Computed values

* GeSi7 (space group R3, no. 146): PET-OMat-S (machine-learned potential) unit cell volume (hexagonal axes) 450.8 Å³, number of atoms in the cell 24, volume per atom 18.78 Å³